Simulation summary

With Stillinger-Weber (force field), we obtain for ordered Hg0.25Zn0.75Se (R3m) a lowest ω_opt(Γ) (< 0 if imaginary) of 39.04 1/cm. Calculations on Al3BN2P2 (P-4m2) (at a pressure of 8 GPa) with DFT-PBEsol yield a lowest ω_opt(Γ) (< 0 if imaginary) of 134.1 1/cm. With MACE-MPA-0 (machine-learned potential), we obtain for WCu4 (I4/mmm) a lowest ω_opt(Γ) (< 0 if imaginary) of 82.04 1/cm. Calculations on CaLa2Hg3 (P4/mmm) with HISS yield a lowest ω_opt(Γ) (< 0 if imaginary) of 42.90 1/cm. Calculations on HfSn2O6 (P-31m) with DFT-PBEsol yield a lowest ω_opt(Γ) (< 0 if imaginary) of 98.09 1/cm, a relative permittivity ε_r (electronic contribution, averaged over directions) of 4.673 and a directionally averaged long-wavelength refractive index of 2.162. With PET-OMat-S (machine-learned potential), we obtain for IrPt3Rh4 (R-3m) (at a pressure of 3 GPa) a lowest ω_opt(Γ) (< 0 if imaginary) of 99.79 1/cm. Calculations on CuPdIn (C2/m) with DFT-PBEsol yield a lowest ω_opt(Γ) (< 0 if imaginary) of 64.02 1/cm, an EPC constant λ of 0.364 and an electron mean free path (EMFP) at 300 K of 10.64 nm. With DFT (r2SCAN), we obtain for BN (F-43m) (+2.4% uniaxial strain along [001]) a lowest ω_opt(Γ) (< 0 if imaginary) of 1009 1/cm. With PET-OMat-S (machine-learned potential), we obtain for Sn4CdTe5 (I4) (on the lattice of Sn4GeTe5) a lowest ω_opt(Γ) (< 0 if imaginary) of -31.35 1/cm. Calculations on C6HBr2N3O6 (C2) (at a pressure of 4.5 GPa) with HSE06+D3(BJ) yield a lowest ω_opt(Γ) (< 0 if imaginary) of 49.54 1/cm. Calculations on TaNbCo6Al4 (I4/mmm) (-2.25% biaxial strain in the (001) plane) with hybrid DFT (HSE06) yield a lowest ω_opt(Γ) (< 0 if imaginary) of 96.04 1/cm. With MACE-MPA-0 (machine-learned potential), we obtain for ZrTi2CuIn2 (I4/mmm) a lowest ω_opt(Γ) (< 0 if imaginary) of 51.15 1/cm. Calculations on Al3GaS4Se2 (Cm) (on the lattice of Al3InS4Se2) with SevenNet-0 (machine-learned potential) yield a lowest ω_opt(Γ) (< 0 if imaginary) of 56.00 1/cm. Calculations on ZrMoN (P4/nmm) (at 16 GPa) with hybrid DFT (HSE06) yield a lowest ω_opt(Γ) (< 0 if imaginary) of 147.2 1/cm. With SG4, we obtain for ordered Ga0.5Al1.5PBi (R3m) a lowest ω_opt(Γ) (< 0 if imaginary) of 24.40 1/cm. Calculations on HfZr2Cu (P4/mmm) (+1.6% equibiaxial strain in (001)) with DFT (LDA) yield a lowest ω_opt(Γ) (< 0 if imaginary) of 93.67 1/cm. With PET-OMat-S (machine-learned potential), we obtain for Ti6HfAl (P-6m2) (+0.5% equibiaxial strain in (0001)) a lowest ω_opt(Γ) (< 0 if imaginary) of 43.20 1/cm. With DFT-PBEsol, we obtain for Zn4Hg3S6Se (R3m) (at a pressure of 1 GPa) a lowest ω_opt(Γ) (< 0 if imaginary) of 12.45 1/cm. With DFT (r2SCAN), we obtain for In4NAs3 (P3m1) (at a pressure of 1.5 GPa) a lowest ω_opt(Γ) (< 0 if imaginary) of 32.50 1/cm. Calculations on GeS2 (I-42d) (+1.5% equibiaxial strain in (001)) with hybrid DFT (HSE06) yield a lowest ω_opt(Γ) (< 0 if imaginary) of 96.32 1/cm. Calculations on ZrAuIn (F-43m) with GAM yield a lowest ω_opt(Γ) (< 0 if imaginary) of 138.3 1/cm. With hybrid DFT (HSE06), we obtain for La3AuGa2 (P4/mmm) a lowest ω_opt(Γ) (< 0 if imaginary) of 40.59 1/cm. With HSE06+D3, we obtain for SbSeCl (C2/m) a lowest ω_opt(Γ) (< 0 if imaginary) of -40.70 1/cm. Calculations on SrIn2P2 (R-3m) with PET-OMat-S (machine-learned potential) yield a lowest ω_opt(Γ) (< 0 if imaginary) of 52.46 1/cm. Calculations on HfNi2Ga (Fm-3m) with DFT (LDA) yield a lowest ω_opt(Γ) (< 0 if imaginary) of 119.0 1/cm. With DFT (r2SCAN), we obtain for SrPbSO6 (P312) a lowest ω_opt(Γ) (< 0 if imaginary) of 64.54 1/cm, a relative permittivity ε_r (electronic contribution, averaged over directions) of 3.893, a directionally averaged long-wavelength refractive index of 1.973 and a signed birefringence (n_ε − n_ω) of -0.364. With rev-vdW-DF2, we obtain for PtO2 (P63mc) a lowest ω_opt(Γ) (< 0 if imaginary) of 31.12 1/cm, an orientation-averaged phonon thermal conductivity at 300 K of 250.7 W/mK, a 300 K lattice thermal conductivity (LTC) transverse to the c axis of 374.3 W/mK and an orientation-averaged phonon thermal conductivity at 300 K for isotopically pure material of 267.6 W/mK. Calculations on Sc2GaP (Cmcm) with PET-OMat-S (machine-learned potential) yield a lowest ω_opt(Γ) (< 0 if imaginary) of 76.92 1/cm. With DFT-PBEsol, we obtain for ordered Ga0.75Al0.25P0.25As0.75 (R3m) (-1.2% equibiaxial strain in (11-20)) a lowest ω_opt(Γ) (< 0 if imaginary) of 48.56 1/cm. With r2SCAN+D3(BJ), we obtain for Na2RhO2F (P-3m1) a lowest ω_opt(Γ) (< 0 if imaginary) of 128.2 1/cm, a relative permittivity ε_r (electronic contribution, averaged over directions) of 4.344, a directionally averaged long-wavelength refractive index of 2.084 and a signed birefringence (n_ε − n_ω) of -0.682. With DFT-PBEsol, we obtain for LaNb2Ru3 (P4/mmm) (+1.6% equibiaxial strain in (100)) a lowest ω_opt(Γ) (< 0 if imaginary) of 55.21 1/cm. With HISS, we obtain for CuPbBi (F-43m) (at a pressure of 3 GPa) a lowest ω_opt(Γ) (< 0 if imaginary) of 54.86 1/cm.